DFT results

DFT-r2SCAN gives Mn2Pd5Pt2 [P-1] a closest Mn–Pd contact distance of 2.68 Å, a closest Mn–Pt contact distance of 2.70 Å and a closest Pd–Pt contact distance of 2.72 Å.

DFT-r2SCAN predicts that Cu<sub>2</sub>Zn<sub>2</sub>O<sub>3</sub> [#194] (remark: the magnetic order is undecided) has a largest atom-resolved magnetic moment of 0.10 μ_B, a magnetic polarization J of 0.05 T and a magnitude of the spin polarization at the Fermi level of 79 %.

DFT-r2SCAN predicts that half-Heusler TmPtSb has a closest Pt–Sb contact distance of 2.82 Å and a closest Tm–Pt contact distance of 2.82 Å.

r2SCAN + spin-orbit coupling predicts that SrCaSn<sub>2</sub>Te<sub>4</sub> [#10] has a relaxation-time-normalized electrical conductivity of the undoped crystal at 600 K of 2.8e-05 ×10¹⁸ per Ω m s and a relaxation-time-normalized electrical conductivity of the undoped crystal at 900 K of 0.0026 ×10¹⁸ per Ω m s.